First-principles data

We ran r²SCAN on BaCuO2 in Cmcm and found that its conventional cell volume is 288.0 Å³ and its number of formula units Z is 4.
We ran SevenNet-0 (machine-learned potential) on YLiTi2O6 in Pmn2_1, no. 31 and found that its conventional cell volume (20 atoms) is 222.6 Å³ and its volume per atom is 11.13 Å³.
When V2NbB3 in P-3m1 is calculated with r²SCAN, the conventional cell volume is 63.55 Å³ and the number of atoms in the cell is 6.
We ran PET-MAD-S 1.6 (machine-learned potential) on W3MoGeSi7 in Pmm2, no. 25 and found that its conventional cell volume (12 atoms) is 162.4 Å³ and its volume per atom is 13.53 Å³.
We ran rSCAN on hcp Li and found that its conventional cell volume (2 atoms) is 42.49 Å³.
We ran r²SCAN on ScBe2Si2 in I4/mmm, no. 139 and found that its conventional cell volume is 135.9 Å³ and its number of formula units Z is 2.
We ran HSEsol on NaSrZnBi in F-43m, no. 216 and found that its conventional cell volume is 463.3 Å³ and its number of formula units Z is 4.
We ran GGA-PBEsol on Zr2CSn MAX phase in P63/mmc and found that its conventional cell volume is 140.8 Å³ and its number of formula units Z is 2.
When Au3LiZn2 in P4/mmm, no. 123 is calculated with r²SCAN, the conventional cell volume is 91.82 Å³ and the number of formula units Z is 1.
We ran HSE06 on Na5InO4 in Pmmn, no. 59 and found that its conventional cell volume is 305.8 Å³ and its number of formula units Z is 2.
We ran GGA-PBE on CuZr in Pm-3m, no. 221 and found that its conventional cell volume is 34.93 Å³, its number of atoms in the cell is 2 and its volume per atom is 17.46 Å³.
We ran r²SCAN on PrPS in Pnma, no. 62 and found that its conventional cell volume (Z = 8) is 543.1 Å³.